Calculated properties

crystal & symmetry & system & theory & result \\
\hline
rhombohedral YPd$_4$CuGa$_2$ & R-3m & - & DFT-r2SCAN & R at λ = 450 nm 49 %; R at λ = 550 nm 51 %; R at λ = 633 nm 61 %; R at λ = 650 nm 64 % \\
K2ZnSi2O6 & C2221 & at 300 K & DFT-r2SCAN & median mean free path (MFP) of heat-conducting phonons 4.5 nm; median group velocity of heat-carrying phonons 2.2 km s⁻¹; median lifetime of heat-carrying phonons 2.5 ps \\
monoclinic Rb$_2$InHCl$_6$ & Cm & - & r2SCAN+rVV10 shifted to the HSE06 gap & long-wavelength index of refraction 1.69; high-frequency dielectric constant 2.85; refractive index at a wavelength of 589 nm 1.71; birefringence in the long-wavelength limit 0.026; Δn(589 nm) 0.028; V-number 40 \\
HgZnS2 & Pna21 & - & DFT-r2SCAN & shear modulus μ 23.6 GPa; E 63.4 GPa; Poisson's coefficient ν 0.34; theoretical density 6.09 g/cm3; K 67.6 GPa; universal elastic anisotropy (A$_U$) 0.25 \\
tetragonal KLiF$_2$ & P4/nmm & - & DFT-r2SCAN & in-plane (ab) hole effective mass 1.6 m₀ \\
monoclinic (OF$_2$)(SF$_6$) & Cc & - & BSE on r2SCAN & O K-edge linear dichroism 21.49 Mb; energy of the first O K-edge peak below the conduction band minimum (BSE) 9.3 eV \\
tetragonal VCo$_3$Ga$_2$ & P4/mmm & (110)-oriented surface, d$_{slab}$ = 5.7 Å & DFT-PBEsol & magnetic moment per atom 0.16 μB per atom \\
monoclinic disodium hexachloropalladate & P2$_1$/c & - & DFT-r2SCAN & r²SCAN energy gap without spin-orbit interaction 1.77 eV \\